PET-OMAD-S (machine-learned potential) run on hexagonal YSi2 finished: unit cell volume = 55.80 Å³, number of formula units Z = 1
r²SCAN+rVV10 run on Cs2AgGeCl5 [Cmc21] finished: unit-cell volume = 1110 Å³, number of formula units Z = 4
r2SCAN run on HfZrPt2Pd4 [P4/mmm] finished: cell volume V = 127.8 Å³, number of formula units Z = 1
r²SCAN+rVV10 run on KMgH3 [Pm-3m] finished: conventional cell volume (5 atoms) = 62.85 Å³
PBEsol run on awaruite (Ni3Fe) finished: volume of the unit cell (4 atoms) = 42.39 Å³
PBE run on rock-salt CrN (remark: not the ground state; doubtful) finished: unit cell volume (Z = 4) = 72.97 Å³
r²SCAN+rVV10 run on Ca2Zr2BiSb [P4mm] finished: conventional cell volume (Z = 1) = 161.9 Å³
r2SCAN run on ScTi2N3 [P-3m1] finished: volume of the unit cell = 60.12 Å³, number of atoms in the cell = 6, volume per atom = 10.02 Å³